DFT results

- CaAlGa3O7 (space group C2/c), random alloy: HSE06 calculated band gap with SOC 4.76 eV, calculated band gap bowing parameter 0.27 eV
- Al2Ca6N (space group #139): r²SCAN real part of the dielectric function at 633 nm 1.4, ε″(633 nm) 17
- TiFeBiPbO6 (space group #44): r2SCAN+U calculated electronic band gap 2.15 eV
- GaPTeSe3 (space group #1): r2SCAN+rVV10 and r2SCAN (remark: signs depend on the cell's orientation) piezoelectric strain tensor component d31 -1.1 pC/N, piezoelectric strain tensor component d32 -0.2 pC/N, piezoelectric strain tensor component d33 1.7 pC/N, piezoelectric strain tensor component d34 3.4 pC/N, piezoelectric strain tensor component d35 2.2 pC/N, piezoelectric strain tensor component d36 -5.5 pC/N
- AlNb3C (space group #63): PBEsol+DMFT at 600 K with a fixed double counting minimum of the magnetic-ion character at the VBM and at the CBM (DMFT, 0 if gapless or if the gap is set by a wide band) 0.00 %
- CoZnSr2O2S2 (space group #156): r²SCAN magnitude of the Co quadrupole coupling constant 28.8 MHz, max. NQR freq. (Co) 6.11 MHz
- UBe2CsCl8 (space group #148): r2SCAN+U shifted to the HSE06 gap long-wavelength limit of the optical refractive index n∞ 1.72, electronic contribution to the dielectric constant 2.95, optical constant n at 589 nm 1.75, birefringence in the long-wavelength limit 0.007, birefringence Δn at 589 nm 0.009, Abbe number 29
- calcium metasilicate-walstromite, nitrogen substituting for oxygen, site 2i at 0.45 0.69 0.86: r2SCAN with HSE06 band edges charge-state transition level (2+/1+) referenced to the VBM 0.78 eV, charge-state transition level (2+/1+) under the CBM 5.81 eV, charge-state transition level (1+/0) referenced to the VBM 1.32 eV, charge-state transition level (1+/0) under the CBM 5.27 eV, charge-state transition level (0/1−) referenced to the VBM 2.53 eV, charge-state transition level (0/1−) under the CBM 4.07 eV